DFT results

With r2SCAN, we obtain for Cu2RhGa (P4/mmm) an atomic volume of 12.7 Å3/atom. With r2SCAN, we obtain for Fe2CoAl (Immm) an atomic volume of 11.9 Å3/atom.